First-principles data

AgBaF₆Pd [No. 1] | r2SCAN | E_hull: 20 meV/atom | atomisation energy per atom: 3.93 eV atom⁻¹ | calculated density: 6.03 g/cm^3
HfMg₂N₄Sn [No. 10] | r2SCAN | E_hull: 82 meV/atom | atomisation energy per atom: 5.03 eV atom⁻¹ | calculated density: 7.42 g/cm^3 | formation energy with SOC: -1.005 eV atom⁻¹
BBe₂F₂KO₃ [No. 155] | r2SCAN | E_hull: 0.0 meV/atom | atomisation energy per atom: 5.81 eV atom⁻¹ | calculated density: 2.44 g/cm^3; vs expt.: density = 2.4 g/cm³ (single crystal)
Cl₆CsLaMn [No. 149] | r2SCAN+U+rVV10 | E_hull: 102 meV/atom | calculated density: 2.84 g/cm^3